Simulation summary

DFT (r2SCAN) gives β-boron trioxide in Cmc21 (remark: signs depend on the cell's orientation) a second-harmonic coefficient (d33) of 0.99 pm/V, a second-harmonic coefficient (d31) of -0.73 pm/V and a second-harmonic coefficient (d32) of -0.60 pm/V.